First-principles data

Task: estimate the r2SCAN+rVV10 result for monoclinic TlHfSe₂Cl in P2₁/m, no. 11.
Answer: unit cell volume (Z = 2) 277.0 Å³ and volume per atom 27.70 Å³

Task: estimate the r²SCAN result for monoclinic Sn₂Ta₂O₇ in P2₁/c, no. 14.
Answer: unit cell volume (44 atoms) 726.4 Å³

Task: estimate the PET-OMat-S (machine-learned potential) result for orthorhombic PtSi₂C₂Sn in Imm2, no. 44.
Answer: unit cell volume (12 atoms) 172.6 Å³

Q: What does r²SCAN give for hexagonal SrMg₂Cd₃ in P6/mmm, no. 191?
A: The unit cell volume (6 atoms) is 151.4 Å³.

Q: What does HISS give for LuScAl4S8 in C2/m?
A: The unit cell volume (28 atoms) is 541.8 Å³ and the volume per atom is 19.35 Å³.

Task: estimate the r2SCAN+rVV10 result for C24H40O2 in P-1.
Answer: unit cell volume 504.2 Å³, number of formula units Z 1 and volume per atom 7.640 Å³

Task: estimate the GGA-PBE result for cubic Ba₂InReO₆ in Fm3̄m, no. 225.
Answer: unit cell volume (40 atoms) 575.6 Å³

Task: estimate the revPBE+D3(BJ) result for K2NaAlF6 in Fm-3m.
Answer: unit cell volume (Z = 4) 551.0 Å³

Task: estimate the r²SCAN result for tetragonal VFeAl₄ in P4/mmm, no. 123.
Answer: unit cell volume (Z = 1) 82.92 Å³

Task: estimate the r²SCAN result for orthorhombic ZrCuAl in Imma, no. 74.
Answer: unit cell volume (Z = 4) 194.9 Å³

Q: What does GGA-PBEsol give for orthorhombic Mg₂InSn in Cmmm, no. 65?
A: The unit cell volume is 184.9 Å³, the number of formula units Z is 2 and the volume per atom is 23.11 Å³.

Task: estimate the GGA-PBEsol result for trigonal GeSi₂ in P3̄m1, no. 164.
Answer: unit cell volume (Z = 2) 125.2 Å³ and volume per atom 20.87 Å³